DFT results

With r2SCAN+U+rVV10, we obtain for MnTl$_2$GeBr$_6$ (R$\bar{3}$) a m$_h$* (ab plane) of 1.3 m_0 and a hole effective mass along c of 1.4 m_0.

Calculations on C$_{30}$H$_{24}$N$_{10}$O$_2$ (P$\bar{1}$) with r2SCAN+rVV10 yield an electron effective mass m* of 5.00 m_0.

Calculations on Cs3Ta(O2)4 (I-42m) with r2SCAN meta-GGA yield a ratio of bulk modulus to shear modulus of 2.50, a longitudinal elastic wave velocity (v$_l$) of 3.03 km s⁻¹, a transverse acoustic velocity of 1.55 km s⁻¹, a mean sound velocity v$_m$ of 1.73 km s⁻¹, a θ$_D$ of 193 K and a κ$_{min}$ of 0.48 W m⁻¹ K⁻¹.

Calculations on AcMnTeO6 (P312) with DFT (PBEsol) yield a max. atomic spin moment m$_s$ of 2.208 μB.